Calculated properties

We ran r²SCAN on HSeTl (P4/nmm, #129) and found that its electron effective mass is 0.46 m₀. When cubic rubidium sulphide (-0.8% biaxial strain in the (001) plane) is calculated with MS2, the electron effective mass is 0.37 m₀.